With r2SCAN+rVV10 with HSE06 band edges, we obtain for Li on Cd's site in CdBeTe2 (I-42d) (in the growth that favours it most) a formation energy for EF in the middle of the band gap of -0.39 eV.